First-principles data

At the r2SCAN+U level, Mg15TiV4O20 in P-1, #2 shows a unit cell volume (80 atoms) of 763.2 Å³.
According to r2SCAN meta-GGA, V12CrGa3 in Pmmm has a unit cell volume (16 atoms) of 213.8 Å³.
At the r2SCAN meta-GGA level, Sr2LuPt7P3 in I-4m2, #119 shows a unit cell volume of 468.3 Å³ and a number of formula units Z of 2.
At the HSE06 hybrid DFT level, Mg3Pt2Au in P4/mmm, #123 shows a unit cell volume of 97.09 Å³ and a number of atoms in the cell of 6.
At the r2SCAN+rVV10 level, Pt2NiRu3 in R3m, #160 shows a unit cell volume (hexagonal axes, Z = 3) of 290.2 Å³ and a volume per atom of 16.12 Å³.
At the GGA-PBE level, PtNi3Ge4 in Pm shows a unit cell volume of 117.7 Å³ and a number of atoms in the cell of 8.
According to r2SCAN meta-GGA, manganese selenide in P6_3mc, #186 (remark: not the ground state) has a unit cell volume (4 atoms) of 104.1 Å³.
At the r2SCAN+rVV10 level, Dy(OH)2Cl in P2_1/m, #11 shows a unit cell volume of 138.0 Å³ and a number of atoms in the cell of 12.
According to vdW-DF3-opt2, ordered Cd0.5Hg0.5S in I-42d, #122 has a unit cell volume of 413.9 Å³ and a number of atoms in the cell of 16.
According to vdW-DF2, rock-salt yttrium monosulfide has a unit cell volume of 181.2 Å³ and a number of formula units Z of 4.
At the r2SCAN meta-GGA level, Cs4OI2 in I4/mmm, #139 shows a unit cell volume of 663.9 Å³, a number of atoms in the cell of 14 and a volume per atom of 47.42 Å³.
According to vdW-DF-cx, BaLa2Ir in R3m, #160 has a unit cell volume (hexagonal axes, 12 atoms) of 433.4 Å³.
According to r2SCAN meta-GGA, double perovskite La2MgPtO6 has a unit cell volume (20 atoms) of 249.6 Å³.
At the GFN1-xTB (tight binding) level, HfTi6N7 in I4/mmm, #139 shows a unit cell volume (Z = 2) of 260.3 Å³.
According to r2SCAN meta-GGA, Zr4PS5 in C2/m has a unit cell volume (Z = 2) of 423.6 Å³.
At the GGA-PBEsol level, Mg2Sn5S5Se2 in R3m, #160 shows a unit cell volume (hexagonal axes) of 955.7 Å³ and a number of formula units Z of 3.
According to r2SCAN+D3(BJ), geikielite (magnesium titanate) has a unit cell volume (hexagonal axes, Z = 6) of 303.6 Å³.
According to r2SCAN meta-GGA, LiTcPt2 in P-6m2, #187 has a unit cell volume (Z = 1) of 57.28 Å³ and a volume per atom of 14.32 Å³.
At the r2SCAN meta-GGA level, Sc2Co3Al9 in Cmcm, #63 shows a unit cell volume of 819.3 Å³ and a number of atoms in the cell of 56.
At the GGA-PBE level, Pb2NbSnO6 in Pmm2 shows a unit cell volume of 164.6 Å³ and a number of atoms in the cell of 10.
According to MACE-MPA-0 (machine-learned potential), TaRh2Al in I4/mmm, #139 has a unit cell volume of 118.5 Å³ and a number of atoms in the cell of 8.
At the rev-vdW-DF2 level, ZrTiS4 in P2/m shows a unit cell volume of 124.1 Å³, a number of formula units Z of 1 and a volume per atom of 20.69 Å³.
According to r2SCAN meta-GGA, Ru7Ge4 in Imm2, #44 has a unit cell volume (22 atoms) of 314.4 Å³.
According to PET-MAD-S 1.6 (machine-learned potential), BaCdIn3 in I-4m2, #119 has a unit cell volume (10 atoms) of 293.4 Å³.